Calculated properties

Formula & Symmetry & Functional & Result \\
\hline
BaLa$_{5}$Se$_{8}$ & I$\bar{4}$ & r2SCAN+D4 & unit cell volume 771.1 Å³; number of atoms in the cell 28 \\
Zr$_{3}$RhGa$_{5}$ & P$\bar{6}$2m & DFT (r2SCAN) & volume of the unit cell (9 atoms) 154.7 Å³ \\
BaPa(PO$_{4}$)$_{2}$ & C2/c & DFT (r2SCAN) & unit-cell volume 643.2 Å³; number of atoms in the cell 48 \\
MgCd2Zn2S5 & Imm2 & HSEsol & unit cell volume (20 atoms) 438.3 Å³ \\
IrAsTe & P2$_{1}$3 & r2SCAN+rVV10 & unit cell volume 236.4 Å³; number of formula units Z 4 \\
FePb & P6/mmm & hybrid DFT (HSE06) & unit cell volume 129.1 Å³; number of atoms in the cell 6; volume per atom 21.52 Å³ \\
Nb$_{4}$VC$_{2}$N$_{3}$ & P$\bar{6}$m2 & mBEEF & conventional cell volume 105.4 Å³; number of formula units Z 1 \\
C$_{6}$H$_{4}$BrNO & P2$_{1}$ & r2SCAN+D4 & cell volume V (26 atoms) 312.9 Å³ \\
Cd$_{5}$HgS$_{6}$ & P3m1 & MACE-MPA-0 (machine-learned potential) & conventional cell volume (12 atoms) 317.5 Å³ \\
Pb$_{4}$CdS$_{4}$Te & I4/m & MACE-MPA-0 (machine-learned potential) & unit-cell volume 557.1 Å³; number of atoms in the cell 20; volume per atom 27.85 Å³ \\
zinc-blende gallium(III) antimonide & - & DFT (r2SCAN) & volume of the conventional unit cell 230.9 Å³; number of atoms in the cell 8 \\
MgIrP & P$\bar{6}$m2 & SevenNet-l3i5 (machine-learned potential) & conventional cell volume (3 atoms) 51.58 Å³; volume per atom 17.19 Å³ \\
β-carborundum & - & DFT-PBE & unit cell volume 85.08 Å³; number of atoms in the cell 8 \\
InGa2P2As & Cm & SevenNet-l3i5 (machine-learned potential) & cell volume V 282.6 Å³; number of formula units Z 2; volume per atom 23.55 Å³ \\
V12AlGe3 & Pmmm & DFT (r2SCAN) & unit cell volume (16 atoms) 215.7 Å³ \\
SnCdS$_{2}$ & P4/mmm & DFT-PBEsol & unit cell volume (Z = 1) 86.23 Å³; volume per atom 21.56 Å³ \\
TaRu$_{3}$ & Pm$\bar{3}$m & DFT (r2SCAN) & unit cell volume (Z = 1) 58.28 Å³ \\
Na$_{2}$Pb$_{2}$Se$_{3}$ & C2/m & BLYP & cell volume V 496.5 Å³; number of atoms in the cell 14 \\
VGa$_{3}$O$_{6}$ & R3 & PBE+U & unit-cell volume (hexagonal axes, Z = 3) 308.7 Å³ \\
Ga$_{4}$Al$_{2}$N$_{5}$Sb & Pm & DFT-PBEsol & unit cell volume (Z = 1) 159.8 Å³ \\
Ba$_{3}$ZnO$_{4}$ & R$\bar{3}$c & DFT (r2SCAN) & volume of the unit cell (hexagonal axes) 894.4 Å³; number of atoms in the cell 48; volume per atom 18.63 Å³ \\
TlFeMo$_{2}$O$_{8}$ & P$\bar{3}$m1 & r2SCAN+U & unit cell volume (12 atoms) 207.2 Å³ \\
RbF$_{2}$ & I4/mmm & PET-OMat-S (machine-learned potential) & unit cell volume (Z = 2) 124.6 Å³ \\
Al$_{4}$Ti$_{3}$C$_{6}$ & R$\bar{3}$m & SevenNet-l3i5 (machine-learned potential) & unit-cell volume (hexagonal axes) 425.5 Å³; number of atoms in the cell 39; volume per atom 10.91 Å³ \\
Cu$_{2}$HgSiS$_{2}$Se$_{2}$ & Fmm2 & r2SCAN0 & cell volume (32 atoms) 663.4 Å³ \\
AuCa$_{2}$N & Cmcm & r2SCAN+rVV10 & unit cell volume (16 atoms) 309.8 Å³; volume per atom 19.36 Å³ \\
B1 magnesium selenide & - & DFT-PBEsol & volume of the unit cell 161.7 Å³; number of formula units Z 4; volume per atom 20.21 Å³ \\
WC-type ruthenium monoboride & - & PET-OMAD-S (machine-learned potential) & conventional cell volume 19.81 Å³; number of atoms in the cell 2 \\
CsFeTiO$_{4}$ & Pmma & DFT (r2SCAN) & volume of the conventional unit cell (Z = 2) 300.0 Å³ \\
K2CuSbCl6 & Fm-3m & PET-OMat-S (machine-learned potential) & volume of the conventional unit cell (Z = 4) 1106 Å³ \\
Hf$_{6}$NiRh$_{5}$ & Immm & DFT (r2SCAN) & unit cell volume 408.2 Å³; number of atoms in the cell 24; volume per atom 17.01 Å³ \\
TaNb$_{2}$VO$_{10}$ & Pm & PBE+D3(BJ) & unit cell volume (14 atoms) 172.7 Å³ \\